Calculated properties

When Y3NS3 [P21/c] is calculated with DFT (r2SCAN), the volume of the unit cell is 623.6 Å³ and the number of formula units Z is 4. We ran DFT (r2SCAN) on NiCo3As4 [#6] and found that its unit cell volume is 108.2 Å³ and its number of formula units Z is 1. When In4Y2CaSr [#166] is calculated with DFT (r2SCAN), the unit cell volume (hexagonal axes) is 682.3 Å³, the number of atoms in the cell is 24 and the volume per atom is 28.43 Å³. We ran DFT (LDA) on ordered ZrTe0.5S0.5 [#26] and found that its unit-cell volume (8 atoms) is 170.1 Å³. When KInTe2O6 [#62] is calculated with rVV10, the volume of the conventional unit cell is 657.2 Å³ and the number of atoms in the cell is 40. When Fe5Nb2Zr [#186] is calculated with DFT (r2SCAN), the unit cell volume is 696.0 Å³, the number of atoms in the cell is 48 and the volume per atom is 14.50 Å³. When TiHfSrBaO6 [#129] is calculated with DFT-PBE, the unit cell volume is 273.0 Å³ and the number of formula units Z is 2. When NbW3SSe7 [Cm] is calculated with rev-vdW-DF2, the volume of the unit cell (24 atoms) is 494.3 Å³. When MgO [Fm-3m] is calculated with PET-OMat-S (machine-learned potential), the cell volume (Z = 4) is 77.12 Å³. We ran SevenNet-0 (machine-learned potential) on ordered V3Sn0.5Si0.5 [#200] and found that its cell volume is 113.2 Å³ and its number of atoms in the cell is 8. When Ga3BN2P2 [#156] is calculated with DFT (r2SCAN), the conventional cell volume (Z = 1) is 109.1 Å³. When GeSi5C6 [#156] is calculated with GFN1-xTB (tight binding), the volume of the unit cell (Z = 1) is 137.3 Å³. We ran DFT (r2SCAN) on Ti2NbP [Cmcm] and found that its cell volume V (16 atoms) is 249.0 Å³ and its volume per atom is 15.56 Å³. When AlBAs2 [#160] is calculated with SevenNet-l3i5 (machine-learned potential), the unit cell volume (hexagonal axes, Z = 3) is 226.8 Å³ and the volume per atom is 18.90 Å³. We ran DFT (r2SCAN) on InCo4Lu [#216] and found that its unit cell volume is 344.6 Å³ and its number of formula units Z is 4. We ran DFT-PBE on Rb2NiPdF6 [Fm-3m] and found that its unit cell volume is 609.6 Å³ and its number of atoms in the cell is 40. When MoGeSi [#107] is calculated with PET-OMAD-S (machine-learned potential), the unit cell volume (Z = 2) is 84.18 Å³. We ran PET-OMAD-S (machine-learned potential) on Cs2TeSeS4 [#1] and found that its volume of the unit cell is 263.0 Å³, its number of atoms in the cell is 8 and its volume per atom is 32.87 Å³. When NaBF4 [#63] is calculated with DFT-PBE, the volume of the conventional unit cell is 332.9 Å³, the number of formula units Z is 4 and the volume per atom is 13.87 Å³. We ran DFT (LDA) on Cu2HgSnSe2Te2 [Fmm2] and found that its cell volume V is 851.8 Å³ and its number of formula units Z is 4. When PbFeBa2O6 [#225] is calculated with TM (remark: not the ground state), the cell volume is 558.7 Å³, the number of formula units Z is 4 and the volume per atom is 13.97 Å³. When Ni2FeO4 [#227] is calculated with PET-OMat-S (machine-learned potential), the unit cell volume is 585.2 Å³ and the number of atoms in the cell is 56. We ran DFT-PBE on SrBaF2Cl2 [#74] and found that its cell volume is 538.2 Å³, its number of atoms in the cell is 24 and its volume per atom is 22.42 Å³. When ZrCu3 [Fm-3m] is calculated with DFT (r2SCAN), the cell volume is 227.0 Å³ and the number of atoms in the cell is 16.